First-principles data

1. La4CoSnBi [Cmcm, orthorhombic]: r2SCAN meta-GGA bare plasma frequency ωpl 2.27 eV, r.m.s. Fermi speed 3.59 ×10⁵ m/s, resistivity–mean free path product (ρλ) 37.0 ×10⁻¹⁶ Ω m², minimum plasma frequency 1.56 eV, largest principal value of ωp 2.60 eV, ρλ product along the best axis 28.7 ×10⁻¹⁶ Ω m²
2. Sr3Ni4Ga2 [C2/m, monoclinic]: r2SCAN meta-GGA bare plasma frequency ωpl 3.44 eV, r.m.s. Fermi speed 4.10 ×10⁵ m/s, resistivity–mean free path product (ρλ) 18.6 ×10⁻¹⁶ Ω m², minimum plasma frequency 1.70 eV, largest principal value of ωp 4.98 eV, ρλ product along the best axis 9.96 ×10⁻¹⁶ Ω m²
3. Nb4C3 [R3m]: r2SCAN meta-GGA bare plasma frequency ωpl 2.54 eV, r.m.s. Fermi speed 2.88 ×10⁵ m/s, resistivity–mean free path product (ρλ) 23.6 ×10⁻¹⁶ Ω m², minimum plasma frequency 2.24 eV, largest principal value of ωp 2.67 eV, ρλ product along the best axis 20.7 ×10⁻¹⁶ Ω m²
4. YPtCuSi2 [P4/nmm]: r2SCAN meta-GGA bare plasma frequency ωpl 5.44 eV, r.m.s. Fermi speed 8.09 ×10⁵ m/s, resistivity–mean free path product (ρλ) 13.9 ×10⁻¹⁶ Ω m², minimum plasma frequency 4.36 eV, largest principal value of ωp 5.90 eV, ρλ product along the best axis 11.8 ×10⁻¹⁶ Ω m²
5. Sc2Ni9Sn [P4/mmm]: r2SCAN meta-GGA bare plasma frequency ωpl 2.81 eV, r.m.s. Fermi speed 2.20 ×10⁵ m/s, resistivity–mean free path product (ρλ) 18.0 ×10⁻¹⁶ Ω m², minimum plasma frequency 2.40 eV, largest principal value of ωp 2.99 eV, ρλ product along the best axis 15.7 ×10⁻¹⁶ Ω m²
6. Mg3Si2 [C2/c, monoclinic]: r2SCAN meta-GGA bare plasma frequency ωpl 3.43 eV, r.m.s. Fermi speed 6.16 ×10⁵ m/s, resistivity–mean free path product (ρλ) 27.4 ×10⁻¹⁶ Ω m², minimum plasma frequency 2.62 eV, largest principal value of ωp 3.79 eV, ρλ product along the best axis 23.4 ×10⁻¹⁶ Ω m²
7. NpAgSb2 [P4/nmm]: r2SCAN meta-GGA bare plasma frequency ωpl 2.93 eV, r.m.s. Fermi speed 6.95 ×10⁵ m/s, resistivity–mean free path product (ρλ) 43.8 ×10⁻¹⁶ Ω m², minimum plasma frequency 0.76 eV, largest principal value of ωp 3.54 eV, ρλ product along the best axis 30.2 ×10⁻¹⁶ Ω m²
8. LaEuPd2As2 [P-3m1, trigonal]: r2SCAN meta-GGA bare plasma frequency ωpl 2.34 eV, r.m.s. Fermi speed 2.78 ×10⁵ m/s, resistivity–mean free path product (ρλ) 29.6 ×10⁻¹⁶ Ω m², minimum plasma frequency 0.75 eV, largest principal value of ωp 2.82 eV, ρλ product along the best axis 20.3 ×10⁻¹⁶ Ω m²
9. PtAuZn [Amm2, orthorhombic]: r2SCAN meta-GGA bare plasma frequency ωpl 5.81 eV, r.m.s. Fermi speed 10.5 ×10⁵ m/s, resistivity–mean free path product (ρλ) 15.8 ×10⁻¹⁶ Ω m², minimum plasma frequency 4.67 eV, largest principal value of ωp 6.89 eV, ρλ product along the best axis 11.6 ×10⁻¹⁶ Ω m²
10. LaCrB4 [Pbam, orthorhombic]: r2SCAN meta-GGA bare plasma frequency ωpl 0.75 eV, r.m.s. Fermi speed 2.18 ×10⁵ m/s, resistivity–mean free path product (ρλ) 197 ×10⁻¹⁶ Ω m², minimum plasma frequency 0.62 eV, largest principal value of ωp 0.83 eV, ρλ product along the best axis 169 ×10⁻¹⁶ Ω m²
11. NdCrOSe2 [C2/m, monoclinic]: r2SCAN meta-GGA bare plasma frequency ωpl 0.70 eV, r.m.s. Fermi speed 2.15 ×10⁵ m/s, resistivity–mean free path product (ρλ) 277 ×10⁻¹⁶ Ω m², minimum plasma frequency 0.49 eV, largest principal value of ωp 0.86 eV, ρλ product along the best axis 233 ×10⁻¹⁶ Ω m²
12. Fe3Zn2 [P-1, triclinic]: r2SCAN meta-GGA bare plasma frequency ωpl 5.68 eV, r.m.s. Fermi speed 6.05 ×10⁵ m/s, resistivity–mean free path product (ρλ) 11.9 ×10⁻¹⁶ Ω m², minimum plasma frequency 5.44 eV, largest principal value of ωp 5.86 eV, ρλ product along the best axis 11.1 ×10⁻¹⁶ Ω m²
13. La2Fe5Co12 [R-3m, rhombohedral]: r2SCAN meta-GGA bare plasma frequency ωpl 2.98 eV, r.m.s. Fermi speed 2.41 ×10⁵ m/s, resistivity–mean free path product (ρλ) 20.4 ×10⁻¹⁶ Ω m², minimum plasma frequency 2.95 eV, largest principal value of ωp 2.99 eV, ρλ product along the best axis 20.0 ×10⁻¹⁶ Ω m²
14. SrCaMg2Au4 [R-3m, rhombohedral]: r2SCAN meta-GGA bare plasma frequency ωpl 5.60 eV, r.m.s. Fermi speed 8.16 ×10⁵ m/s, resistivity–mean free path product (ρλ) 13.5 ×10⁻¹⁶ Ω m², minimum plasma frequency 3.82 eV, largest principal value of ωp 6.30 eV, ρλ product along the best axis 10.9 ×10⁻¹⁶ Ω m²
15. Sr4BiP2 [I-42d, tetragonal]: r2SCAN+rVV10 bare plasma frequency ωpl 1.69 eV, r.m.s. Fermi speed 1.91 ×10⁵ m/s, resistivity–mean free path product (ρλ) 38.3 ×10⁻¹⁶ Ω m², minimum plasma frequency 1.62 eV, largest principal value of ωp 1.73 eV, ρλ product along the best axis 37.1 ×10⁻¹⁶ Ω m²
16. LaCoAl6 [P4/mmm, tetragonal]: r2SCAN meta-GGA bare plasma frequency ωpl 4.27 eV, r.m.s. Fermi speed 5.57 ×10⁵ m/s, resistivity–mean free path product (ρλ) 16.2 ×10⁻¹⁶ Ω m², minimum plasma frequency 3.58 eV, largest principal value of ωp 4.58 eV, ρλ product along the best axis 14.3 ×10⁻¹⁶ Ω m²
17. Y6As2P3S [C2/m, monoclinic]: r2SCAN meta-GGA bare plasma frequency ωpl 3.33 eV, r.m.s. Fermi speed 7.83 ×10⁵ m/s, resistivity–mean free path product (ρλ) 35.9 ×10⁻¹⁶ Ω m², minimum plasma frequency 2.90 eV, largest principal value of ωp 3.62 eV, ρλ product along the best axis 31.4 ×10⁻¹⁶ Ω m²
18. SrTaS3 [Pnma, orthorhombic]: r2SCAN meta-GGA bare plasma frequency ωpl 1.78 eV, r.m.s. Fermi speed 3.88 ×10⁵ m/s, resistivity–mean free path product (ρλ) 65.9 ×10⁻¹⁶ Ω m², minimum plasma frequency 0.23 eV, largest principal value of ωp 3.04 eV, ρλ product along the best axis 23.1 ×10⁻¹⁶ Ω m²
19. Ba3Mg2Zn4 [C2/m, monoclinic]: r2SCAN meta-GGA bare plasma frequency ωpl 2.91 eV, r.m.s. Fermi speed 3.83 ×10⁵ m/s, resistivity–mean free path product (ρλ) 25.0 ×10⁻¹⁶ Ω m², minimum plasma frequency 2.08 eV, largest principal value of ωp 3.78 eV, ρλ product along the best axis 15.7 ×10⁻¹⁶ Ω m²
20. CaAu2Bi2 [P21/m]: r2SCAN+rVV10 bare plasma frequency ωpl 2.90 eV, r.m.s. Fermi speed 6.61 ×10⁵ m/s, resistivity–mean free path product (ρλ) 41.5 ×10⁻¹⁶ Ω m², minimum plasma frequency 1.73 eV, largest principal value of ωp 3.62 eV, ρλ product along the best axis 27.5 ×10⁻¹⁶ Ω m²
21. CeRuSi2 [P21/m, monoclinic]: r2SCAN meta-GGA bare plasma frequency ωpl 1.81 eV, r.m.s. Fermi speed 2.03 ×10⁵ m/s, resistivity–mean free path product (ρλ) 34.2 ×10⁻¹⁶ Ω m², minimum plasma frequency 1.63 eV, largest principal value of ωp 1.98 eV, ρλ product along the best axis 31.7 ×10⁻¹⁶ Ω m²
22. VAu3 [P4/mmm]: r2SCAN meta-GGA bare plasma frequency ωpl 4.69 eV, r.m.s. Fermi speed 6.26 ×10⁵ m/s, resistivity–mean free path product (ρλ) 15.1 ×10⁻¹⁶ Ω m², minimum plasma frequency 4.11 eV, largest principal value of ωp 4.96 eV, ρλ product along the best axis 13.4 ×10⁻¹⁶ Ω m²
23. La5SbS4 [I4/mmm]: r2SCAN+rVV10 bare plasma frequency ωpl 4.32 eV, r.m.s. Fermi speed 6.51 ×10⁵ m/s, resistivity–mean free path product (ρλ) 18.1 ×10⁻¹⁶ Ω m², minimum plasma frequency 4.08 eV, largest principal value of ωp 4.44 eV, ρλ product along the best axis 16.2 ×10⁻¹⁶ Ω m²
24. Sr3Cd8Ge4 [I4/mmm, tetragonal]: r2SCAN meta-GGA bare plasma frequency ωpl 3.91 eV, r.m.s. Fermi speed 8.17 ×10⁵ m/s, resistivity–mean free path product (ρλ) 27.5 ×10⁻¹⁶ Ω m², minimum plasma frequency 1.79 eV, largest principal value of ωp 4.61 eV, ρλ product along the best axis 19.9 ×10⁻¹⁶ Ω m²
25. Sc3NiGa3Sn2 [P-62m, hexagonal]: r2SCAN meta-GGA bare plasma frequency ωpl 3.51 eV, r.m.s. Fermi speed 3.87 ×10⁵ m/s, resistivity–mean free path product (ρλ) 17.0 ×10⁻¹⁶ Ω m², minimum plasma frequency 3.02 eV, largest principal value of ωp 3.73 eV, ρλ product along the best axis 15.5 ×10⁻¹⁶ Ω m²
26. La5MgZn6 [Immm, orthorhombic]: r2SCAN meta-GGA bare plasma frequency ωpl 2.64 eV, r.m.s. Fermi speed 3.05 ×10⁵ m/s, resistivity–mean free path product (ρλ) 24.7 ×10⁻¹⁶ Ω m², minimum plasma frequency 2.39 eV, largest principal value of ωp 2.79 eV, ρλ product along the best axis 21.4 ×10⁻¹⁶ Ω m²
27. Mg5Ni3 [C2/c, monoclinic]: r2SCAN meta-GGA bare plasma frequency ωpl 4.10 eV, r.m.s. Fermi speed 5.04 ×10⁵ m/s, resistivity–mean free path product (ρλ) 15.3 ×10⁻¹⁶ Ω m², minimum plasma frequency 3.77 eV, largest principal value of ωp 4.61 eV, ρλ product along the best axis 12.3 ×10⁻¹⁶ Ω m²
28. PrRhSi2 [Cmcm, orthorhombic]: r2SCAN meta-GGA bare plasma frequency ωpl 4.85 eV, r.m.s. Fermi speed 6.35 ×10⁵ m/s, resistivity–mean free path product (ρλ) 13.9 ×10⁻¹⁶ Ω m², minimum plasma frequency 2.94 eV, largest principal value of ωp 5.95 eV, ρλ product along the best axis 9.39 ×10⁻¹⁶ Ω m²
29. Mg5Pt3 [C2/m, monoclinic]: r2SCAN meta-GGA bare plasma frequency ωpl 4.48 eV, r.m.s. Fermi speed 6.58 ×10⁵ m/s, resistivity–mean free path product (ρλ) 17.3 ×10⁻¹⁶ Ω m², minimum plasma frequency 4.31 eV, largest principal value of ωp 4.77 eV, ρλ product along the best axis 15.5 ×10⁻¹⁶ Ω m²
30. Ba2Au6GaGe [Immm, orthorhombic]: r2SCAN meta-GGA bare plasma frequency ωpl 4.32 eV, r.m.s. Fermi speed 7.87 ×10⁵ m/s, resistivity–mean free path product (ρλ) 21.6 ×10⁻¹⁶ Ω m², minimum plasma frequency 4.26 eV, largest principal value of ωp 4.41 eV, ρλ product along the best axis 21.4 ×10⁻¹⁶ Ω m²
31. CuAu6In3 [R-3, rhombohedral]: r2SCAN meta-GGA bare plasma frequency ωpl 5.57 eV, r.m.s. Fermi speed 8.48 ×10⁵ m/s, resistivity–mean free path product (ρλ) 14.1 ×10⁻¹⁶ Ω m², minimum plasma frequency 5.43 eV, largest principal value of ωp 5.85 eV, ρλ product along the best axis 12.8 ×10⁻¹⁶ Ω m²
32. Ca3CuZn8 [R3m, rhombohedral]: r2SCAN meta-GGA bare plasma frequency ωpl 4.63 eV, r.m.s. Fermi speed 6.19 ×10⁵ m/s, resistivity–mean free path product (ρλ) 15.1 ×10⁻¹⁶ Ω m², minimum plasma frequency 4.60 eV, largest principal value of ωp 4.68 eV, ρλ product along the best axis 15.1 ×10⁻¹⁶ Ω m²